compound; symmetry; method; unit cell volume [Å³]; number of formula units Z; volume per atom [Å³]
Ag2Na4I5Cl; C2/m, #12; DFT-PBEsol; 709.1; 2; 29.55